Simulation summary

[r2SCAN+rVV10] HfY2Te5 (#12): total magnetic moment = 0.00 μB per formula unit
[HSE06] β-GaNaO2: total magnetic moment = 0.00 μB per formula unit